DFT results

[r²SCAN] WPdPt₂ in P4/mmm: partial DOS of W 5d states at EF per eV and W atom = 0.87, partial DOS of Pd 4d states at EF per eV and Pd atom = 0.65, partial DOS of Pt 5d states at EF per eV and Pt atom = 0.66
[r²SCAN] Y₃MgSc₃Se₈ in R-3m: partial DOS of Y 4d states at EF per eV and Y atom = 0.40, partial DOS of Sc 3d states at EF per eV and Sc atom = 0.82, partial DOS of Se 4p states at EF per eV and Se atom = 0.046
[r²SCAN] Sc4O in Cmce: partial DOS of Sc 3d states at EF per eV and Sc atom = 0.86, partial DOS of O 2p states at EF per eV and O atom = 0.036
[r²SCAN] filled skutterudite SrRu₄As₁₂: partial DOS of Sr 4d states at EF per eV and Sr atom = 0.085, partial DOS of Ru 4d states at EF per eV and Ru atom = 0.56, partial DOS of As 4s states at EF per eV and As atom = 0.003, partial DOS of As 4p states at EF per eV and As atom = 0.18
[r²SCAN] FeRuRhGa in F-43m: partial DOS of Fe 3d states at EF per eV and Fe atom = 0.18, partial DOS of Ru 4d states at EF per eV and Ru atom = 0.77, partial DOS of Rh 4d states at EF per eV and Rh atom = 0.37, partial DOS of Ga 4s states at EF per eV and Ga atom = 0.023, partial DOS of Ga 4p states at EF per eV and Ga atom = 0.084
[r²SCAN] Ag₂Au₃Zn₂ in C2/m: partial DOS of Ag 4d states at EF per eV and Ag atom = 0.039, partial DOS of Au 5d states at EF per eV and Au atom = 0.060, partial DOS of Zn 3d states at EF per eV and Zn atom = 0.005
[r²SCAN] Ba2IrIn6 in P-3m1: partial DOS of Ba 5d states at EF per eV and Ba atom = 0.49, partial DOS of Ir 5d states at EF per eV and Ir atom = 0.65, partial DOS of In 5s states at EF per eV and In atom = 0.049, partial DOS of In 5p states at EF per eV and In atom = 0.41
[r²SCAN] Tm₅Co₄Si₁₄ in P2₁/c: partial DOS of Tm 5d states at EF per eV and Tm atom = 0.42, partial DOS of Co 3d states at EF per eV and Co atom = 0.49, partial DOS of Si 3p states at EF per eV and Si atom = 0.14
[r²SCAN] BaAuIn₂Al in I4mm: partial DOS of Ba 5d states at EF per eV and Ba atom = 0.52, partial DOS of Au 5d states at EF per eV and Au atom = 0.083, partial DOS of In 5s states at EF per eV and In atom = 0.076, partial DOS of In 5p states at EF per eV and In atom = 0.42, partial DOS of Al 3p states at EF per eV and Al atom = 0.34
[r²SCAN] NiRh₂Zn in P4/mmm: partial DOS of Ni 3d states at EF per eV and Ni atom = 0.71, partial DOS of Rh 4d states at EF per eV and Rh atom = 0.74, partial DOS of Zn 3d states at EF per eV and Zn atom = 0.018
[r²SCAN] Pd₆Pt₂Ge in P-1: partial DOS of Pd 4d states at EF per eV and Pd atom = 1.11, partial DOS of Pt 5d states at EF per eV and Pt atom = 1.36, partial DOS of Ge 4s states at EF per eV and Ge atom = 0.17, partial DOS of Ge 4p states at EF per eV and Ge atom = 0.18
[r²SCAN] CaLaIrGe₂ in C2/m: partial DOS of Ca 3d states at EF per eV and Ca atom = 0.32, partial DOS of La 5d states at EF per eV and La atom = 0.57, partial DOS of La 4f states at EF per eV and La atom = 0.060, partial DOS of Ir 5d states at EF per eV and Ir atom = 0.51, partial DOS of Ge 4s states at EF per eV and Ge atom = 0.024, partial DOS of Ge 4p states at EF per eV and Ge atom = 0.35
[r²SCAN] CaAl in Pmmn: partial DOS of Ca 3d states at EF per eV and Ca atom = 0.44, partial DOS of Al 3p states at EF per eV and Al atom = 0.29
[r2SCAN+rVV10] Sr₈Sb₅S in I-4: partial DOS of Sr 4d states at EF per eV and Sr atom = 0.22, partial DOS of Sb 5s states at EF per eV and Sb atom = 0.005, partial DOS of Sb 5p states at EF per eV and Sb atom = 1.06, partial DOS of S 3p states at EF per eV and S atom = 0.055
[r²SCAN] Ti₄MnSb₂ in I4/mcm: partial DOS of Ti 3d states at EF per eV and Ti atom = 0.53, partial DOS of Mn 3d states at EF per eV and Mn atom = 0.43, partial DOS of Sb 5s states at EF per eV and Sb atom = 0.006, partial DOS of Sb 5p states at EF per eV and Sb atom = 0.072
[r²SCAN] Pa₈HfS₁₇ in C2/m: partial DOS of Pa 6d states at EF per eV and Pa atom = 0.15, partial DOS of Pa 5f states at EF per eV and Pa atom = 1.50, partial DOS of Hf 5d states at EF per eV and Hf atom = 0.24, partial DOS of S 3p states at EF per eV and S atom = 0.031
[r²SCAN] BaIr₂Ge₂ in Fddd: partial DOS of Ba 5d states at EF per eV and Ba atom = 0.31, partial DOS of Ir 5d states at EF per eV and Ir atom = 0.52, partial DOS of Ge 4s states at EF per eV and Ge atom = 0.033, partial DOS of Ge 4p states at EF per eV and Ge atom = 0.22
[r²SCAN] MgPdSn2 in Cmcm: partial DOS of Pd 4d states at EF per eV and Pd atom = 0.20, partial DOS of Sn 5s states at EF per eV and Sn atom = 0.13, partial DOS of Sn 5p states at EF per eV and Sn atom = 0.30
[r²SCAN] Ni3Ir2Pt2 in C2/m: partial DOS of Ni 3d states at EF per eV and Ni atom = 1.28, partial DOS of Ir 5d states at EF per eV and Ir atom = 1.13, partial DOS of Pt 5d states at EF per eV and Pt atom = 0.67
[r²SCAN] LaAg3 in P63/mmc: partial DOS of La 5d states at EF per eV and La atom = 1.09, partial DOS of La 4f states at EF per eV and La atom = 0.11, partial DOS of Ag 4d states at EF per eV and Ag atom = 0.047
[r²SCAN] LaScMgSn₂ in I-4m2: partial DOS of La 5d states at EF per eV and La atom = 0.59, partial DOS of La 4f states at EF per eV and La atom = 0.067, partial DOS of Sc 3d states at EF per eV and Sc atom = 0.66, partial DOS of Sn 5s states at EF per eV and Sn atom = 0.013, partial DOS of Sn 5p states at EF per eV and Sn atom = 0.14
[r²SCAN] Y₃NiPt₈ in Cm: partial DOS of Y 4d states at EF per eV and Y atom = 0.42, partial DOS of Ni 3d states at EF per eV and Ni atom = 0.83, partial DOS of Pt 5d states at EF per eV and Pt atom = 0.42
[r²SCAN] V₁₀Ge₇ in P-31m: partial DOS of V 3d states at EF per eV and V atom = 0.93, partial DOS of Ge 4s states at EF per eV and Ge atom = 0.008, partial DOS of Ge 4p states at EF per eV and Ge atom = 0.066
[r²SCAN] SrPt₂Ge in Pnma: partial DOS of Sr 4d states at EF per eV and Sr atom = 0.24, partial DOS of Pt 5d states at EF per eV and Pt atom = 0.24, partial DOS of Ge 4s states at EF per eV and Ge atom = 0.035, partial DOS of Ge 4p states at EF per eV and Ge atom = 0.43